When TiSn3S6Se2 in C2, no. 5 is calculated with HSE06, the calculated band gap E_g is 0.79 eV.
When SrZrSi2O7 in C2 is calculated with HSE06, the calculated band gap E_g is 6.48 eV.
We ran r2SCAN on Ca2La2O5 in C2/m, no. 12 and found that its calculated band gap E_g is 4.17 eV.
We ran GW (G0W0 from HSE06) on Na2CdOF2 in P4/nmm, no. 129 and found that its calculated band gap E_g is 2.87 eV.